Computed values

MgPd$_5$P in P4/mmm, dilute limit of Cu doping by DFT (r2SCAN) (remark: it replaces Pd; with a chemical potential of -0.49 eV for the replaced atom) -> solution energy referenced to the solute's elemental chemical potential -0.12 eV
antiperovskite Mn4N in Pm-3m, dilute Ta solute on Mn's site by DFT (r2SCAN) (remark: with a chemical potential of -0.04 eV for the replaced atom) -> solution energy referenced to the solute's elemental chemical potential -0.22 eV
beta-Mn$_3$Al$_9$Si, dilute limit of As doping by DFT (r2SCAN) (remark: it replaces Al; with a chemical potential of -0.12 eV for the replaced atom) -> solution energy referenced to the solute's elemental chemical potential 0.63 eV
La$_3$In$_4$Ge in I4/mcm, dilute limit of Au doping by DFT (r2SCAN) (remark: it replaces Ge; with a chemical potential of -0.89 eV for the replaced atom) -> solution energy referenced to the solute's elemental chemical potential -1.05 eV
Fe2P-type Pd$_2$Si, dilute limit of Mo doping by DFT (r2SCAN) (remark: it replaces Pd; with a chemical potential of -1.02 eV for the replaced atom) -> solution energy referenced to the solute's elemental chemical potential 0.70 eV
laitakarite (Bi$_4$Se$_3$) in R-3m, dilute limit of W doping by r²SCAN+rVV10 (remark: it replaces Bi; with a chemical potential of 0.0 eV for the replaced atom) -> solution energy referenced to the solute's elemental chemical potential 1.90 eV
ζ-Mn$_2$N, dilute limit of Si doping by DFT (r2SCAN) (remark: it replaces Mn; with a chemical potential of -0.04 eV for the replaced atom) -> solution energy referenced to the solute's elemental chemical potential 0.97 eV
MoN in P6$_3$/mmc, dilute limit of Si doping by DFT (r2SCAN) (remark: it replaces Mo; with a chemical potential of 0.0 eV for the replaced atom) -> solution energy referenced to the solute's elemental chemical potential 1.98 eV
Y2C3 in I-43d, dilute As solute by DFT (r2SCAN) (remark: it replaces C; with a chemical potential of -0.32 eV for the replaced atom) -> solution energy referenced to the solute's elemental chemical potential 0.32 eV
CuAl2-type Cr$_2$B, dilute Hf$_{Cr}$ center by DFT (r2SCAN) (remark: with a chemical potential of 0.0 eV for the replaced atom) -> solution energy referenced to the solute's elemental chemical potential 1.12 eV
MnCo2Ga4 in P4/mmm, dilute Cu solute by DFT (r2SCAN) (remark: it replaces Co; with a chemical potential of -0.31 eV for the replaced atom) -> solution energy referenced to the solute's elemental chemical potential -0.38 eV
Zr$_3$Ti$_2$Ga$_3$ in P6$_3$/mcm, dilute limit of Ni doping by DFT (r2SCAN) (remark: it replaces Ga; with a chemical potential of -1.44 eV for the replaced atom) -> solution energy referenced to the solute's elemental chemical potential -0.16 eV
ε-TaN in P-62m, dilute limit of Al doping by DFT (r2SCAN) (remark: it replaces Ta; with a chemical potential of -1.69 eV for the replaced atom) -> solution energy referenced to the solute's elemental chemical potential -0.09 eV
CsCl-type RhAl, dilute limit of Mn doping by DFT (r2SCAN) (remark: it replaces Al; with a chemical potential of -2.33 eV for the replaced atom) -> solution energy referenced to the solute's elemental chemical potential -1.37 eV
FeCoSi in Pnma, dilute limit of Ti doping by DFT (r2SCAN) (remark: it replaces Fe; with a chemical potential of -0.18 eV for the replaced atom) -> solution energy referenced to the solute's elemental chemical potential -0.86 eV
hexagonal Mn$_3$Ge, dilute limit of Sb doping by DFT (r2SCAN) (remark: it replaces Ge; with a chemical potential of -0.48 eV for the replaced atom) -> solution energy referenced to the solute's elemental chemical potential 0.20 eV
orthorhombic SrRuO$_3$, dilute limit of Bi doping by DFT (r2SCAN) (remark: it replaces Sr; with a chemical potential of -5.52 eV for the replaced atom) -> solution energy referenced to the solute's elemental chemical potential -0.48 eV
YPd$_2$Ge$_2$ in I4/mmm, dilute limit of As doping by DFT (r2SCAN) (remark: it replaces Ge; with a chemical potential of -0.35 eV for the replaced atom) -> solution energy referenced to the solute's elemental chemical potential -0.56 eV
Y$_3$Rh$_2$Si$_3$ in Cmcm, dilute limit of Fe doping by DFT (r2SCAN) (remark: it replaces Rh; with a chemical potential of -1.49 eV for the replaced atom) -> solution energy referenced to the solute's elemental chemical potential 0.18 eV
Mo, dilute limit of Pt doping by DFT (r2SCAN) (remark: it replaces Mo) -> solution energy referenced to the solute's elemental chemical potential 0.35 eV, dissolution enthalpy under solute-saturated conditions 1.05 eV, volume change -0.3 Å³ per solute atom, E$_{bind}$ of the solute with its most strongly bound neighboring vacancy 0.60 eV
L12 TiPt3 in Pm-3m, dilute As solute by DFT (r2SCAN) (remark: it replaces Ti; with a chemical potential of -3.2 eV for the replaced atom) -> solution energy referenced to the solute's elemental chemical potential 0.70 eV
Co$_2$B in I4/mcm, dilute limit of Au doping by DFT (r2SCAN) (remark: it replaces Co; with a chemical potential of 0.0 eV for the replaced atom) -> solution energy referenced to the solute's elemental chemical potential 2.39 eV
ZrTiN2 in P4/mmm, dilute Al solute by DFT (r2SCAN) (remark: it replaces Zr; with a chemical potential of -2.88 eV for the replaced atom) -> solution energy referenced to the solute's elemental chemical potential -1.18 eV
CaAuIn2 in Cmcm, dilute Cu solute by DFT (r2SCAN) (remark: it replaces Au; with a chemical potential of -0.77 eV for the replaced atom) -> solution energy referenced to the solute's elemental chemical potential 0.20 eV